DFT results

At the DFT-r2SCAN level, AlCm<sub>3</sub>S<sub>6</sub> (Cmc2<sub>1</sub>, #36) shows a total magnetization of 0.00 μB per formula unit.